With MS-B86bl, we obtain for Bi substituting for Te in In4TeS3 (space group Pm) (1 in 4) (remark: doubtful: it includes the strain energy of another functional's geometry) a substitutional energy of 1.62 eV.
Calculations on a Ru dopant on a Ca site (Ru$_{\mathrm{Ca}}$) in fluorite CaF$_{2}$ (1/8 substitution) with r2SCAN+rVV10 (remark: doubtful: the run may have ended in a false, metastable or unconverged electronic or spin state) yield a substitutional energy of 9.38 eV.
With PBEsol, we obtain for an In dopant on a Cu site (In$_{\mathrm{Cu}}$) in Ag$_{2}$CuAlSe$_{4}$ (space group I-4, #82) (1/4 substitution) a substitutional energy of -1.43 eV.
Calculations on Pt substituting for Ru in RuB2 (space group Pmmn) (1 in 8) with GAM yield a substitutional energy of 2.17 eV.
Calculations on Br substituting for Te (site 3 of 3) in Mg4Zn4S5Te3 (space group P3m1) (1 in 9) with r²SCAN yield a substitutional energy of 0.21 eV.
With HSE06, we obtain for an Ag dopant on a Bi site (Ag$_{\mathrm{Bi}}$) in Pt$_{5}$GaBi (space group P4/mmm, #123) (1/4 substitution) a substitutional energy of 1.61 eV.
With SevenNet-l3i5 (machine-learned potential), we obtain for a Ru dopant on a Fe site (Ru$_{\mathrm{Fe}}$) in FeCo$_{3}$Ni (space group R3m, #160) (1/7 substitution) a substitutional energy of 0.10 eV.
With r2SCAN+D3(BJ), we obtain for an As dopant on a S site (As$_{\mathrm{S}}$) (site 2 of 3) in Cu$_{2}$ZnSnS$_{3}$Se (space group P1, #1) (1/12 substitution) (remark: doubtful: it includes the strain energy of another functional's geometry) a substitutional energy of 1.57 eV.
Calculations on a Bi dopant on a Se site (Bi$_{\mathrm{Se}}$) in Pd$_{2}$SeS$_{3}$ (space group P2$_{1}$, #4) (1/4 substitution) with LDA (remark: doubtful: it includes the strain energy of another functional's geometry) yield a substitutional energy of 0.04 eV.
Calculations on a Zn dopant on a Pt site (Zn$_{\mathrm{Pt}}$) in Pt$_{2}$NiGa (space group P4/mmm, #123) (1/16 substitution) with r²SCAN yield a substitutional energy of -0.17 eV.
With MACE-MPA-0 (machine-learned potential), we obtain for a Li dopant on an Ag site (Li$_{\mathrm{Ag}}$) (10-fold site) in SrAg$_{8}$Ga$_{4}$ (space group P-1, #2) (1/16 substitution) a substitutional energy of -0.50 eV.
Calculations on a Cr dopant on a Ta site (Cr$_{\mathrm{Ta}}$) in TaAu$_{4}$ (space group C2/m, #12) (1/6 substitution) with PET-OMat-S (machine-learned potential) yield a substitutional energy of -0.32 eV.
With PET-OMat-S (machine-learned potential), we obtain for a Hf dopant on a Nb site (Hf$_{\mathrm{Nb}}$) in Nb$_{2}$Zn$_{3}$Ga (space group R-3m, #166) (1/8 substitution) a substitutional energy of -0.26 eV.
With r²SCAN, we obtain for Sn substituting for Bi in SrCuBi (space group P-6m2) (1 in 8) a substitutional energy of 0.35 eV.
With optB88-vdW, we obtain for Bi substituting for Hg in HgZnSe2 (space group I-42d) (1 in 10) (remark: doubtful: it includes the strain energy of another functional's geometry) a substitutional energy of 0.72 eV.
Calculations on Cd substituting for In (site 2 of 3) in Ag3CuIn4Te8 (space group P-4) (1 in 8) with MACE-MPA-0 (machine-learned potential) yield a substitutional energy of 0.02 eV.
Calculations on Bi substituting for Sn (site 1 of 3) in LaPtSn2 (space group P21/m) (1 in 16) with r²SCAN yield a substitutional energy of 0.40 eV.
Calculations on a Sc dopant on a Ta site (Sc$_{\mathrm{Ta}}$) in WC-type TaN (1/18 substitution) with PBEsol yield a substitutional energy of 0.06 eV.
With r2SCAN+D3(BJ)-ATM, we obtain for a Ti dopant on a Zr site (Ti$_{\mathrm{Zr}}$) in Zr$_{2}$Pd$_{9}$Cu (space group P4/mmm, #123) (1/4 substitution) a substitutional energy of 0.80 eV.
With r²SCAN, we obtain for an Au dopant on a Sb site (Au$_{\mathrm{Sb}}$) in Sb$_{2}$Se$_{2}$Te (space group R-3m, #166) (1/26 substitution) (remark: doubtful: it includes the strain energy of another functional's geometry) a substitutional energy of 1.29 eV.
Calculations on Li substituting for Ag in Pt6AgSn (space group P4/mmm) (1 in 4) with r²SCAN yield a substitutional energy of -1.71 eV.
With rVV10, we obtain for a Cu dopant on a Sn site (Cu$_{\mathrm{Sn}}$) in SnZrNb$_{2}$S$_{8}$ (space group P3m1, #156) (1/4 substitution) a substitutional energy of 1.72 eV.
With r²SCAN, we obtain for a C dopant on a P site (C$_{\mathrm{P}}$) in Rh$_{4}$SiP (space group R-3m, #166) (1/4 substitution) a substitutional energy of 4.29 eV.
Calculations on a Cu dopant on an Ir site (Cu$_{\mathrm{Ir}}$) in Ti$_{6}$IrPd (space group Pm-3, #200) (1/4 substitution) with PBEsol yield a substitutional energy of 1.88 eV.
Calculations on an I dopant on a Cl site (I$_{\mathrm{Cl}}$) (site 2 of 2) in Cu$_{2}$SnCl$_{6}$ (space group R3, #146) (1/24 substitution) with optPBE-vdW yield a substitutional energy of 0.64 eV.
With PBEsol, we obtain for a Cl dopant on a N site (Cl$_{\mathrm{N}}$) in Mn$_{7}$PdN$_{2}$ (space group P4/mmm, #123) (1/8 substitution) (remark: doubtful) a substitutional energy of 4.42 eV.
With optPBE-vdW, we obtain for S substituting for Te in Ga4TeSe3 (space group Pmn21) (1 in 4) a substitutional energy of -0.84 eV.
Calculations on an In dopant on a Ge site (In$_{\mathrm{Ge}}$) (5-fold site) in Ba$_{2}$MgAu$_{4}$Ge$_{3}$ (space group C222, #21) (1/9 substitution) with r2SCAN+SOC (remark: doubtful: it includes the strain energy of another functional's geometry) yield a substitutional energy of -0.23 eV.
Calculations on a Cd dopant on a Cu site (Cd$_{\mathrm{Cu}}$) (site 2 of 2) in Zr$_{2}$PdNiCu$_{2}$In$_{2}$ (space group P-4m2, #115) (1/8 substitution) with r²SCAN yield a substitutional energy of 0.37 eV.
Calculations on Mg substituting for Au in BaLaAuTe3 (space group Cmcm) (1 in 6) with r2SCAN+rVV10 (remark: doubtful: it includes the strain energy of another functional's geometry) yield a substitutional energy of -0.57 eV.
Calculations on a Rh dopant on a Zr site (Rh$_{\mathrm{Zr}}$) in rock-salt ZrC (1/16 substitution) with vdW-DF3-opt1 yield a substitutional energy of 4.50 eV.
With r²SCAN, we obtain for P substituting for N (next to 3 Mg, 1 Ti and 2 Zr) in Mg2ZrTiN4 (space group P2/m) (1 in 16) (remark: doubtful) a substitutional energy of 3.57 eV.